DFT results

## In2CrSbO8 in #65
r2SCAN+U results
average QTAIM atomic volume of In: 11.1 Å3
average QTAIM atomic volume of Cr: 6.6 Å3
average QTAIM atomic volume of Sb: 9.3 Å3
average QTAIM atomic volume of O: 12.7 Å3